AgCuSr₂Sb₂ (space group P-6m2, #187) by r2SCAN+rVV10 => volume 27 Å³ per atom
LaAgPoS (space group R-3m) by r2SCAN+rVV10 => field gradient Vzz (Po) 10.6 ×10²¹ V/m², field gradient's asymmetry (Po) 0.00, field gradient Vzz (S) -0.79 ×10²¹ V/m², field gradient's asymmetry (S) 0.00, quadrupole coupling size (S) 1.32 MHz, highest NQR line (S) 0.659 MHz